DFT results

Task: estimate the r2SCAN result for Zr12CuAl3 (P4/mmm).
Answer: states at the Fermi level 0.92 per eV per atom